Simulation summary

When Li3La2PuSe6 (C2/m) is calculated with r2SCAN+rVV10, the m*_DOS (electrons) is 12 m0, the N_c at 300 K is 1e+21 per cm³, the energy distance to the next-lowest conduction band with the same spin orientation is 0.00 eV, the spin splitting between the conduction band edges is 0.48 eV, the effective mass of a hole (m*_h) is 41 m0 and the valence-band density-of-states effective mass is 9.1 m0.
We ran r2SCAN+rVV10 on Cm2SiCl2 (P-3m1) and found that its m*_DOS (electrons) is 0.62 m0, its N_c at 300 K is 1.2e+19 per cm³, its energy distance to the next-lowest conduction band with the same spin orientation is 0.00 eV, its effective mass of a hole (m*_h) is 1.2 m0, its valence-band density-of-states effective mass is 2.4 m0 and its effective density of states at the valence band edge at 300 K is 9.6e+19 per cm³.
We ran r2SCAN on CaZr2F10 (C2/c) and found that its m*_DOS (electrons) is 5.4 m0, its N_c at 300 K is 3.2e+20 per cm³, its energy distance from the lowest conduction band to the next is 0.02 eV, its effective mass of a hole (m*_h) is 25 m0, its valence-band density-of-states effective mass is 24 m0 and its effective density of states at the valence band edge at 300 K is 2.9e+21 per cm³.
We ran r2SCAN+rVV10 on the sodium scandium hafnium selenide Na2Sc2HfSe6 (C2/m) and found that its m*_DOS (electrons) is 1.8 m0, its N_c at 300 K is 6e+19 per cm³, its energy distance from the lowest conduction band to the next is 0.22 eV, its effective mass of a hole (m*_h) is 0.53 m0, its valence-band density-of-states effective mass is 1.3 m0 and its effective density of states at the valence band edge at 300 K is 3.7e+19 per cm³.